Simulation summary

Ta2O5 (I4/mmm, no. 139) / PET-OMAD-S (machine-learned potential) / unit-cell volume (14 atoms): 263.5 Å³
rocksalt ZrC / SevenNet-0 (machine-learned potential) / unit-cell volume (8 atoms): 105.3 Å³
chalcopyrite FeCuS2 / r2SCAN+rVV10 / unit-cell volume (Z = 4): 284.3 Å³
Zr4O2SbS (P-6m2, no. 187) / HSE06 / unit-cell volume (8 atoms): 127.3 Å³
CdPd2Yb2 (P4/mbm, no. 127) / r2SCAN+rVV10 / unit-cell volume: 213.1 Å³ / number of atoms in the cell: 10
SrIr4Ga2Ge4 (I-42m) / PBEsol / unit-cell volume (22 atoms): 395.0 Å³
SnMoO4 (P2_13, no. 198) / CHGNet 0.3.0 (machine-learned potential) / unit-cell volume: 440.0 Å³ / number of formula units Z: 4
In2MgS4 (R-3m, no. 166) / vdW-DF3-opt2 / unit-cell volume (hexagonal axes): 499.7 Å³ / number of formula units Z: 3 / volume per atom: 23.80 Å³
Ba2Mg14Ru3 (R-3m) / r2SCAN / unit-cell volume (hexagonal axes): 1301 Å³ / number of atoms in the cell: 57
NaEuAs2O7 (C2) / r2SCAN / unit-cell volume: 327.4 Å³ / number of formula units Z: 2
ilmenite NaSbO3 (R-3, no. 148) / PBE / unit-cell volume (hexagonal axes, 30 atoms): 408.4 Å³
PdRb2Cl4 (P4/mmm, no. 123) / r2SCAN / unit-cell volume: 227.9 Å³ / number of atoms in the cell: 7 / volume per atom: 32.56 Å³
CaScSe2 (R-3m) / PBEsol / unit-cell volume (hexagonal axes, Z = 3): 263.6 Å³ / volume per atom: 21.97 Å³
Cd2SePo (I-42d) / HSE06 / unit-cell volume: 534.6 Å³ / number of atoms in the cell: 16
RhAgTe2 (R3m, no. 160) / r2SCAN / unit-cell volume (hexagonal axes, Z = 3): 301.7 Å³
CaSrBa2Se4 (P2/m, no. 10) / r2SCAN+rVV10 / unit-cell volume (8 atoms): 255.6 Å³ / volume per atom: 31.95 Å³
LiSiS2 (P2/m, no. 10) / r2SCAN / unit-cell volume (8 atoms): 150.0 Å³
WGeSi (C2/m) / PET-OMAD-S (machine-learned potential) / unit-cell volume: 339.5 Å³ / number of atoms in the cell: 24
auricupride (AuCu3) / r2SCAN+D4 / unit-cell volume: 51.44 Å³ / number of atoms in the cell: 4
famatinite (Cu3SbS4) / PET-MAD-S 1.6 (machine-learned potential) / unit-cell volume: 309.9 Å³ / number of formula units Z: 2 / volume per atom: 19.37 Å³
Ni3Ga4 (Ia-3d) / r2SCAN / unit-cell volume: 1458 Å³ / number of atoms in the cell: 112 / volume per atom: 13.02 Å³
Cd2BaSb2 (P-3m1, no. 164) / r2SCAN / unit-cell volume: 163.9 Å³ / number of atoms in the cell: 5 / volume per atom: 32.77 Å³
ZrHf2O6 (P4_2/mnm, no. 136) / r2SCAN / unit-cell volume (18 atoms): 227.9 Å³ / volume per atom: 12.66 Å³
PbF4 (I41/a) / PBE / unit-cell volume: 284.6 Å³ / number of atoms in the cell: 20
RuLu2O5 (P2_1/c, no. 14) / HSE06 / unit-cell volume (Z = 4): 384.6 Å³
La2CoGa10 (I4/mmm) / r2SCAN / unit-cell volume (Z = 2): 490.1 Å³
W2Hg2O7 (P2/c, no. 13) / r2SCAN / unit-cell volume (22 atoms): 333.3 Å³
AlIn2As2Sb (Cm, no. 8) / PET-OMAD-S (machine-learned potential) / unit-cell volume (12 atoms): 338.7 Å³ / volume per atom: 28.22 Å³
HfTiFe3Sb2 (P1) / PBEsol / unit-cell volume: 319.2 Å³ / number of formula units Z: 3
W3Ta2CN4 (I4/mmm, no. 139) / PBEsol / unit-cell volume: 210.7 Å³ / number of formula units Z: 2
Cr3Si (Pm-3n) / revPBE / unit-cell volume: 93.20 Å³ / number of atoms in the cell: 8 / volume per atom: 11.65 Å³
HfTaZnGa4Ge (P2) / r2SCAN / unit-cell volume (8 atoms): 128.3 Å³